Calculated properties

[r2SCAN+U] Bi2CuPtO6 (P2_1/c, monoclinic): electrons per atom (filled shells, Pt 5d) = 7.6, band centre from the valence band top (filled shells, Pt 5d) = -3.92 eV, electrons per atom (filled shells, O 2p) = 5.0, band centre from the valence band top (filled shells, O 2p) = -3.62 eV